DFT results

At the PBEsol level, SrSnF6 [R-3m] shows a lowest q = 0 optical phonon frequency ν_opt (minus sign if imaginary) of -67.25 cm⁻¹.
According to PBEsol, HfV2In [P4/mmm] (remark: not the ground state; doubtful) has a lowest q = 0 optical phonon frequency ν_opt (minus sign if imaginary) of 68.49 cm⁻¹.
According to optB88-vdW, orthorhombic germanium selenide [Pmn2₁] has a lowest q = 0 optical phonon frequency ν_opt (minus sign if imaginary) of 48.50 cm⁻¹.
According to PBEsol, orthorhombic barium zincate [Cmcm] (+1% biaxial strain in the (010) plane) has a lowest q = 0 optical phonon frequency ν_opt (minus sign if imaginary) of 67.41 cm⁻¹, a mean phonon thermal conductivity κ_ph at a temperature of 300 K of 3.871 W/m·K and an orientation-averaged phonon thermal conductivity at 300 K for isotopically pure material of 3.890 W/m·K.
At the HSE12 level, alpha-AuTi (+3.38% shear strain between [110] and [001]) shows a lowest q = 0 optical phonon frequency ν_opt (minus sign if imaginary) of 105.8 cm⁻¹.
At the PBEsol level, IrIn2 [Fm-3m] shows a lowest q = 0 optical phonon frequency ν_opt (minus sign if imaginary) of 146.4 cm⁻¹, a λ of 0.329 and an electronic mean free path ℓ at 300 K of 14.33 nm.
According to PBEsol, hexagonal SnPdLa [P6₃/mmc] has a lowest q = 0 optical phonon frequency ν_opt (minus sign if imaginary) of 26.45 cm⁻¹.
According to vdW-DF, tetragonal NiTa [P4/nmm] (+1.5% biaxial strain in the (001) plane) has a lowest q = 0 optical phonon frequency ν_opt (minus sign if imaginary) of 132.4 cm⁻¹.
According to PBEsol, monoclinic TaWAs₃ [C2/m] has a lowest q = 0 optical phonon frequency ν_opt (minus sign if imaginary) of 81.55 cm⁻¹.
At the PBEsol level, tetragonal Zn₃BeO₄ [P4̄m2] shows a lowest q = 0 optical phonon frequency ν_opt (minus sign if imaginary) of 94.25 cm⁻¹.
According to PBEsol, PbZn3S3Te [P3m1] (on the lattice of HgZn3S3Te) has a lowest q = 0 optical phonon frequency ν_opt (minus sign if imaginary) of -30.84 cm⁻¹.
According to PBEsol, Ta2Nb3CN4 [P3m1] has a lowest q = 0 optical phonon frequency ν_opt (minus sign if imaginary) of 97.21 cm⁻¹, a basal-plane resistivity due to electron-phonon scattering at 300 K of 15.64 micro-ohm cm, a phonon-limited electrical resistivity ρ_c at 300 K of 102.8 micro-ohm cm, a λ of 0.202 and an electronic mean free path ℓ at 300 K of 9.615 nm.
According to r2SCAN, orthorhombic Hg₂ZnMgSeTe₃ [Pmm2] has a lowest q = 0 optical phonon frequency ν_opt (minus sign if imaginary) of 22.79 cm⁻¹.
At the GAM level, CdGa7 [Fm-3m] shows a lowest q = 0 optical phonon frequency ν_opt (minus sign if imaginary) of 61.51 cm⁻¹.
At the LDA level, α-SnS [Pnma] (remark: doubtful: it relaxed to a cell whose proportions differ from the given one's by over 8%) shows a lowest q = 0 optical phonon frequency ν_opt (minus sign if imaginary) of 38.41 cm⁻¹.
At the MACE-MPA-0 (machine-learned potential) level, tetragonal Ga₂AuTi [P4/mmm] shows a lowest q = 0 optical phonon frequency ν_opt (minus sign if imaginary) of 77.23 cm⁻¹.
At the LDA level, AlIn3N4 [Pm-3m] shows a lowest q = 0 optical phonon frequency ν_opt (minus sign if imaginary) of -228.4 cm⁻¹.
According to PBEsol, trigonal Al₂NP [P3m1] (-0.5% biaxial strain in the (0001) plane) has a lowest q = 0 optical phonon frequency ν_opt (minus sign if imaginary) of 73.50 cm⁻¹.
According to r2SCAN, trigonal SnAgCsCl₆ [P312] has a lowest q = 0 optical phonon frequency ν_opt (minus sign if imaginary) of 20.10 cm⁻¹.
According to PET-OMat-S (machine-learned potential), rhombohedral GaIn₃PSb₃ [R3m] (at 1.5 GPa) has a lowest q = 0 optical phonon frequency ν_opt (minus sign if imaginary) of 24.31 cm⁻¹.
According to optPBE-vdW, tetragonal ZnAgIn₂Ba [I4mm] has a lowest q = 0 optical phonon frequency ν_opt (minus sign if imaginary) of 63.34 cm⁻¹.
According to PBEsol, tetragonal TlSr₃ [P4/mmm] has a lowest q = 0 optical phonon frequency ν_opt (minus sign if imaginary) of 50.91 cm⁻¹.
According to SevenNet-0 (machine-learned potential), cubic InEu₃O [Pm3̄m] has a lowest q = 0 optical phonon frequency ν_opt (minus sign if imaginary) of 14.89 cm⁻¹.
At the r2SCAN+D3(BJ) level, trigonal Mo₃HfS₅Te₃ [P3m1] shows a lowest q = 0 optical phonon frequency ν_opt (minus sign if imaginary) of 15.82 cm⁻¹.